DFT results

Q: What does a learned potential, on a structure that the potential relaxed and DFT didn't give for CrVBrClF4 in #10?
A: The mean atomic volume of the structure optimised with a machine-learned potential and not with DFT is 17.22 A^3/atom, the E_f (MLIP energy and geometry, not DFT-relaxed) is -2.403 eV atom⁻¹ and the MLIP energy above competing phases (MLIP-relaxed structure, no DFT relaxation) is 70 meV/atom.